r2SCAN+rVV10 shifted to the HSE06 gap predicts that Na₂AcPuSe₄ (space group P2/m, No. 10) has a long-wavelength refractive index of 2.27, a clamped-ion dielectric permittivity ε(∞) of 5.14, a refractive index n (λ = 589 nm) of 2.41, a birefringence in the long-wavelength limit of 0.172, a Δn at 589 nm of 0.272 and a photon energy hν at the 1 per micron onset of direct absorption of 2.47 eV.

HSE06 gives lithium at the boron position (LiB) in hexagonal boron nitride a free-to-bound emission linewidth at 300 K (electron capture in charge state 0) of 0.61 eV.